Computed values

According to r²SCAN+rVV10, Sr2GaSbSe5 (Cmc2_1, No. 36) (T = 300 K) has a cubic forces at classical thermal displacements percent of harmonic of 20, a four phonon percent of heat carrying phonons scattering of 11 and a tunnelling percent of conductivity of 21.
At the r²SCAN level, YGeSb (Cmcm, No. 63) shows a formation energy of -0.79 eV per atom.